Simulation summary

- SrLaOsO6 (P-31c, trigonal): r2SCAN nearest neighbours (Os–O) 1.89 Å, nearest neighbours (La–O) 2.39 Å, nearest neighbours (Sr–O) 2.53 Å
- LaMg4Ir (Pmma): r2SCAN nearest neighbours (Mg–Ir) 2.67 Å, nearest neighbours (La–Ir) 2.74 Å, nearest neighbours (Mg–Mg) 2.91 Å